Computed values

Formula & Space group & Case & Theory & Remark & Result \\
\hline
Nb2MnAl3 & P63/mmc & - & DFT-r2SCAN & - & logarithmic derivative of the magnetic moment with respect to volume 1.01; bulk modulus 147 GPa \\
Ba3Bi2WO9 & P-3c1 & - & DFT-r2SCAN & - & crystallographic density Dx 7.83 g/cm³ \\
pyrite-type GeN2 & - & - & DFT (LDA) & - & calculated minimum direct energy gap 3.483 eV \\
BaCu2SnS4 & P3121 & - & DFT-r2SCAN & - & Ba RMS displacement per axis at 0 K 0.041 Å; Cu RMS displacement per axis at 0 K 0.054 Å; Sn RMS displacement per axis at 0 K 0.038 Å; S RMS displacement per axis at 0 K 0.053 Å \\
Sn2CGe & Fmm2 & - & DFT-r2SCAN & - & formation energy from the elements 0.57 eV/atom \\
Na2Ag2ThSe4 & C2/m & - & r2SCAN+rVV10 & - & formation energy relative to the convex hull 34 meV atom⁻¹; E_coh 4.04 eV/atom; crystallographic density Dx 6.04 g/cm³; formation enthalpy with spin-orbit coupling -1.180 eV/atom \\
Tl2MgMnCl6 & P21/c & - & r2SCAN+U+rVV10 & - & net magnetic moment μ 0.00 μB per atom \\
YAgSe2 & R-3m & - & r2SCAN+rVV10 & - & zz component of the Ag electric-field-gradient tensor in its principal axis system -19.0 ×10²¹ V/m²; η of the EFG at Ag 0.00; zz component of the Y electric-field-gradient tensor in its principal axis system 0.89 ×10²¹ V/m²; η of the EFG at Y 0.00; zz component of the Se electric-field-gradient tensor in its principal axis system 11.7 ×10²¹ V/m²; η of the EFG at Se 0.00 \\
CaLaPTe(11-20) & R3m & 6.5 Å film & DFT-HSE06 & - & surface ionisation energy 4.00 eV \\
holmium chromate (HoCrO4) & I41/amd & - & r2SCAN+U & - & rigidity modulus 53 GPa; Young's modulus 143 GPa \\
Ca4Zn3FeSi8O24 & P1 & - & r2SCAN+U & - & K0 118 GPa \\
CuTiTeO6 & C2/c & - & DFT-r2SCAN & - & Cu spin moment magnitude (with SOC) 0.71 μB \\
Pb6S2Se3Te & P-3m1 & In dopant on a Pb site (site 1 of 3), 1 in 24 & DFT-r2SCAN & doubtful: the k-mesh, or the interpolation on it, may be too coarse & avg. dopant–NN distance (6 neighbors) 2.779 Å; volumetric strain based on volume per atom -0.550 % \\
Mg7Ir2Au2 & P-1 & - & DFT-r2SCAN & - & average QTAIM charge of Mg 1.54 e; average QTAIM charge of Ir -3.07 e; average QTAIM charge of Au -2.32 e \\
chromium aluminum carbide MAX phase & - & - & PBE+D3 & - & formation energy from the elements -0.20 eV/atom \\
Y2CSe & R3m & - & DFT-r2SCAN & - & formation energy relative to the convex hull 72 meV atom⁻¹; E_coh 5.93 eV/atom; crystallographic density Dx 5.50 g/cm³ \\